First-principles data

Within r²SCAN, TiAl3-type Pd3Tl (space group I4/mmm) is found to have an E above hull of 6 meV/atom, an E_coh of 3.84 eV/atom, a N(E_F) of 0.33 per eV per atom, a Sommerfeld constant without mass enhancement of 3.16 mJ/(mol K²), a ρ_calc of 13.16 g/cm3 and a SOC-corrected formation energy of -0.248 eV/atom.
Within r²SCAN, Li₄Pd₂TlGe (space group P4̄m2, no. 115) is found to have an E above hull of 0.0 meV/atom, an E_coh of 3.03 eV/atom, a N(E_F) of 0.34 per eV per atom, a Sommerfeld constant without mass enhancement of 6.40 mJ/(mol K²), a ρ_calc of 7.12 g/cm3 and a SOC-corrected formation energy of -0.482 eV/atom.
V3Ru (space group Fm-3m) was studied in r²SCAN, where its E above hull equals 18 meV/atom, its E_coh equals 5.40 eV/atom, its N(E_F) equals 0.51 per eV per atom, its Sommerfeld constant without mass enhancement equals 4.84 mJ/(mol K²) and its ρ_calc equals 8.03 g/cm3.
LaAuBi (space group C2/m) was studied in r²SCAN+rVV10, where its E above hull equals 109 meV/atom, its E_coh equals 4.40 eV/atom, its N(E_F) equals 0.33 per eV per atom, its Sommerfeld constant without mass enhancement equals 2.34 mJ/(mol K²), its ρ_calc equals 10.93 g/cm3 and its SOC-corrected formation energy equals -0.859 eV/atom.
Lu₃As₂Se (space group P3̄m1, no. 164) was studied in r²SCAN, where its E above hull equals 9 meV/atom, its E_coh equals 5.33 eV/atom, its N(E_F) equals 0.22 per eV per atom, its Sommerfeld constant without mass enhancement equals 3.12 mJ/(mol K²) and its ρ_calc equals 9.20 g/cm3.
Within r²SCAN, MoCrSi4 (space group P4/mmm) is found to have an E above hull of 21 meV/atom, an E_coh of 4.98 eV/atom, a N(E_F) of 0.06 per eV per atom, a Sommerfeld constant without mass enhancement of 0.84 mJ/(mol K²) and a ρ_calc of 5.75 g/cm3.
Sc₂NiIr (space group Fm3̄m, no. 225) was studied in r²SCAN, where its E above hull equals 0.0 meV/atom, its E_coh equals 5.78 eV/atom, its N(E_F) equals 0.54 per eV per atom, its Sommerfeld constant without mass enhancement equals 5.12 mJ/(mol K²), its ρ_calc equals 8.75 g/cm3 and its SOC-corrected formation energy equals -0.816 eV/atom.
Y3FePt12 (space group P4/mmm) was studied in r²SCAN, where its E above hull equals 13 meV/atom, its E_coh equals 6.18 eV/atom, its N(E_F) equals 0.65 per eV per atom, its Sommerfeld constant without mass enhancement equals 24.5 mJ/(mol K²), its ρ_calc equals 16.68 g/cm3 and its SOC-corrected formation energy equals -0.815 eV/atom.